Computed values

Rh2TiIn (P4/mmm) by r2SCAN meta-GGA => Re εr at 633 nm wavelength 14, ε2 at 633 nm 19
Y6C2NTe3 (No. 12) by r2SCAN meta-GGA => Re εr at 633 nm wavelength 11, ε2 at 633 nm 7.6
CuBaSb (No. 194) by r²SCAN+rVV10 => Re εr at 633 nm wavelength 13, ε2 at 633 nm 21
Ba3Pd7Sn2 (R-3m) by r2SCAN meta-GGA => Re εr at 633 nm wavelength 0.21, ε2 at 633 nm 17
Sc2PdGa2 (P4/mbm) by r2SCAN meta-GGA => Re εr at 633 nm wavelength 3.2, ε2 at 633 nm 19
Zn2Pd2LaCa (No. 164) by r2SCAN meta-GGA => Re εr at 633 nm wavelength -7.8, ε2 at 633 nm 12
Ir2RhScB (No. 123) by r2SCAN meta-GGA => Re εr at 633 nm wavelength 11, ε2 at 633 nm 23
Au8Pt2Pd (No. 12) by r2SCAN meta-GGA => Re εr at 633 nm wavelength -7.9, ε2 at 633 nm 17